First-principles data

Crystal, Symmetry, Functional, Remark, Result
tetragonal V₃PdCu, "I4mm, tetragonal", GGA-PBEsol, -, unit cell volume 129.4 Å³; number of formula units Z 2
orthorhombic NaRh₂H₇, "Cmmm, orthorhombic", r2SCAN meta-GGA, -, unit cell volume (20 atoms) 162.8 Å³
monoclinic Ga₂SeSTe, "Cc, monoclinic", PET-MAD-S 1.6 (machine-learned potential), -, unit cell volume (20 atoms) 548.3 Å³
monoclinic AlGa₃SnAs₂Se, "Cm, monoclinic", HSE06 hybrid DFT, -, unit cell volume (16 atoms) 399.6 Å³; volume per atom 24.97 Å³
hexagonal MgMnGe, "P6̄2m, hexagonal", r2SCAN meta-GGA, -, unit-cell volume 155.4 Å³; number of atoms in the cell 9
CaF2-type NiSi₂, -, GGA-PBEsol, -, cell volume 156.5 Å³; number of atoms in the cell 12
1T-TiSe₂, "P3̄m1, trigonal", optB88-vdW, -, unit cell volume (3 atoms) 67.81 Å³; volume per atom 22.60 Å³
Al8Te3Se, Amm2, GGA-PBEsol, -, volume of the conventional unit cell (24 atoms) 512.9 Å³
LuSnSbO6, P312, r2SCAN meta-GGA, -, conventional cell volume (9 atoms) 114.4 Å³
B2 LaAg, -, PBEsol+U, -, volume of the conventional unit cell (2 atoms) 52.78 Å³; volume per atom 26.39 Å³
CrPd3, R-3m, PET-OMat-S (machine-learned potential), not the ground state, unit cell volume (hexagonal axes) 174.9 Å³; number of atoms in the cell 12
B1 BeTe, -, PET-MAD-S 1.6 (machine-learned potential), -, conventional cell volume 155.1 Å³; number of atoms in the cell 8; volume per atom 19.39 Å³